Ca2ScRuO6 (P2_1/c) was studied in r2SCAN+DMFT at 600 K, paramagnetic, where its maximum instantaneous local moment along a single axis (DMFT) equals 2.68 μ_B and its largest persistent on-site moment along one axis in the paramagnetic DMFT solution equals 2.37 μ_B.
C12H11ClN4O2Pd (C2/m) was studied in r2SCAN+rVV10, where its E above hull equals 333 meV atom⁻¹, its cohesive energy per atom equals 4.88 eV atom⁻¹ and its theoretical density equals 2.06 g/cc.
Within r2SCAN meta-GGA, Mg6Pt (Cmcm) is found to have an elastic constant C44 of 43.4 GPa, an elastic constant C55 of 22.7 GPa and an elastic constant C66 of 33.7 GPa.
SnPbGe4S2Te4 (Cm) (+3% (001) biaxial strain) was studied in HSE06 hybrid DFT, where its frequency of the lowest Γ-point optical mode (negative values denote imaginary frequencies) equals 36.49 cm-1.
Y4Mg3In (R-3m) was studied in r2SCAN meta-GGA, where its superconducting critical temperature Tc at μ* = 0.10 equals 0.00 K and its superconducting critical temperature Tc at μ* = 0.16 equals 0.00 K.
Within r2SCAN meta-GGA, BaPd3Si2 (C2/m) is found to have an unscreened free-carrier plasma energy ħω_p of 3.42 eV, a minimum unscreened plasma energy over polarizations of 2.48 eV, a lowest plasmon frequency of 12.30 eV, a −ε′/ε″ (633 nm) of 0.63, a solar absorptivity of the opaque material of 38 % and a visible light transmittance of a 10 nm film of 40 %.
ZnMnTi2O6 (R3) (temperature: 300 K) was studied in r2SCAN+U, where its cubic anharmonic force as a percentage of the harmonic force at classical thermal displacements equals 15, its four-phonon scattering as a percentage of all scattering of heat-carrying phonons equals 14 and its 100 × κC/(κP + κC) equals 10.
Within r2SCAN meta-GGA, Na3Sc3RuO8 (R-3m) is found to have an E above hull of 22 meV atom⁻¹, a cohesive energy per atom of 5.66 eV atom⁻¹ and a theoretical density of 3.92 g/cc.
Within r2SCAN meta-GGA, Rb2LaZn3F12 (R-3m) is found to have a calculated energy gap of 0.00 eV.
Within r2SCAN meta-GGA, Ti4Ir5Ga (P4/mmm) is found to have a formation energy of -0.87 eV atom⁻¹.
Within HSE06+SOC, electron carriers in CaGa2O4 (Ama2) is found to have a max. power factor/τ (T = 300 K) of 2.6 ×10¹⁰ W/(m K² s), a max. power factor/τ (T = 600 K) of 7.1 ×10¹⁰ W/(m K² s) and a max. power factor/τ (T = 900 K) of 13 ×10¹⁰ W/(m K² s).
FeIn2S4 (I-42m) was studied in r2SCAN+rVV10, where its Weiss temperature θW equals -41 K. Experiment gives FeIn2S4 (spinel, Fd-3m) a Curie-Weiss temperature of -122 K (magnetic susceptibility).